Calculated properties

Within DFT (r2SCAN), AlGa2Ti5 (space group I4/mmm) is found to have a unit cell volume of 256.8 Å³ and a number of formula units Z of 2.
Within DFT (PBEsol), GaAl3Li4Se8 (space group I-4m2) is found to have a unit cell volume (32 atoms) of 725.4 Å³.
Within PET-OMAD-S (machine-learned potential), SnHgAs2 (space group I-42d) is found to have a unit cell volume (16 atoms) of 449.9 Å³ and a volume per atom of 28.12 Å³.
BiSbSeTe2 (space group R3m) was studied in SevenNet-l3i5+D3(BJ) (machine-learned potential), where its unit cell volume (hexagonal axes, 15 atoms) equals 459.4 Å³.
Within DFT (PBEsol), TiHfSiGe (space group Pm) is found to have a unit cell volume (8 atoms) of 129.7 Å³.
Zn6Ge5SiAs12 (space group I-4) was studied in DFT (r2SCAN), where its unit cell volume (48 atoms) equals 1072 Å³ and its volume per atom equals 22.33 Å³.
Within r²SCAN+U, LaCuO2 (space group P63/mmc) is found to have a unit cell volume of 145.1 Å³, a number of atoms in the cell of 8 and a volume per atom of 18.14 Å³.
C7H6N6O6 (space group P-1) was studied in r²SCAN+rVV10, where its unit cell volume (50 atoms) equals 476.5 Å³.
Pd2Pt2La2P3 (space group I-4m2) was studied in DFT (r2SCAN), where its unit cell volume equals 340.0 Å³ and its number of atoms in the cell equals 18.
Within DFT (LDA), GaBSb2 (space group P-4m2) is found to have a unit cell volume (Z = 1) of 88.46 Å³.
VBiO3 (space group R3m) was studied in DFT (PBE), where its unit cell volume (hexagonal axes, Z = 3) equals 194.3 Å³.
Within r²SCAN+rVV10, MoSi2O7 (space group I212121) is found to have a unit cell volume (Z = 4) of 550.4 Å³.